DFT results

r2SCAN meta-GGA predicts that BaAg2GaSn (Imm2) has a shear modulus of 20.5 GPa, an elastic modulus of 54.6 GPa, a ν of 0.33, a volumetric mass density of 7.15 g cm⁻³, a bulk modulus under hydrostatic loading of 53.0 GPa and an elastic anisotropy index Aᵁ of 0.89.
r2SCAN meta-GGA predicts that Sr2GaSn (P2_1/m) has a shear modulus of 25.8 GPa, an elastic modulus of 62.3 GPa, a ν of 0.21, a volumetric mass density of 4.58 g cm⁻³, a bulk modulus under hydrostatic loading of 35.3 GPa and an elastic anisotropy index Aᵁ of 0.16.
r²SCAN+rVV10 gives C8H16N2O6Zn (P2_1/c) a shear modulus of 12.9 GPa, an elastic modulus of 32.4 GPa, a ν of 0.25, a volumetric mass density of 1.94 g cm⁻³, a bulk modulus under hydrostatic loading of 18.9 GPa and an elastic anisotropy index Aᵁ of 1.2.
r2SCAN meta-GGA predicts that TaW8Mo3 (C2/m) has a shear modulus of 144 GPa, an elastic modulus of 372 GPa, a ν of 0.29, a volumetric mass density of 16.8 g cm⁻³, a bulk modulus under hydrostatic loading of 298 GPa and an elastic anisotropy index Aᵁ of 0.08.
r²SCAN+rVV10 gives Mg2Be6Te3Se5 (Pm) a shear modulus of 33 GPa and an elastic modulus of 85 GPa.
r2SCAN meta-GGA predicts that BaPd4Ag8 (I4/mmm) has a shear modulus of 29.7 GPa, an elastic modulus of 80.9 GPa, a ν of 0.36, a volumetric mass density of 9.73 g cm⁻³, a bulk modulus under hydrostatic loading of 95.7 GPa and an elastic anisotropy index Aᵁ of 1.2.
r²SCAN+U gives Bi2CoTiO6 (R3) a shear modulus of 36.0 GPa, an elastic modulus of 96.9 GPa, a ν of 0.34, a volumetric mass density of 8.11 g cm⁻³, a bulk modulus under hydrostatic loading of 96.6 GPa and an elastic anisotropy index Aᵁ of 3.1.
r2SCAN meta-GGA gives Zr2Ni12P7 (P-6) a shear modulus of 81 GPa and an elastic modulus of 216 GPa.
r2SCAN meta-GGA gives Ca3CdO4 (C2/m) a shear modulus of 71 GPa and an elastic modulus of 179 GPa.
r2SCAN meta-GGA predicts that ScMgZn4 (F-43m) has a shear modulus of 47.5 GPa, an elastic modulus of 120 GPa, a ν of 0.26, a volumetric mass density of 5.61 g cm⁻³, a bulk modulus under hydrostatic loading of 83.0 GPa and an elastic anisotropy index Aᵁ of 0.68.
r²SCAN+rVV10 predicts that La4As2TeSe (P2/m) has a shear modulus of 38.5 GPa, an elastic modulus of 97.5 GPa, a ν of 0.26, a volumetric mass density of 6.27 g cm⁻³, a bulk modulus under hydrostatic loading of 69.2 GPa and an elastic anisotropy index Aᵁ of 1.7.
r²SCAN+rVV10 predicts that o-phosphoric anhydride has a shear modulus of 28 GPa and an elastic modulus of 70 GPa. When P2O5 (amorphous) is measured, the shear modulus is 12.1 GPa and the Young's modulus is 31.3 GPa (293 K).
r²SCAN+rVV10 predicts that CdSb2Te4 (R-3m) has a shear modulus of 17 GPa and an elastic modulus of 43 GPa.
r2SCAN meta-GGA gives HfFeIrGa (F-43m) a shear modulus of 99.7 GPa, an elastic modulus of 254 GPa, a ν of 0.28, a volumetric mass density of 14.1 g cm⁻³, a bulk modulus under hydrostatic loading of 189 GPa and an elastic anisotropy index Aᵁ of 0.11.
DFT (PBEsol) predicts that half-Heusler NiZnSb has a shear modulus of 42 GPa and an elastic modulus of 113 GPa.
r2SCAN meta-GGA predicts that Mg3Pd2Sn (P4/mmm) has a shear modulus of 19.9 GPa, an elastic modulus of 54.7 GPa, a ν of 0.37, a volumetric mass density of 6.13 g cm⁻³, a bulk modulus under hydrostatic loading of 71.9 GPa and an elastic anisotropy index Aᵁ of 0.50.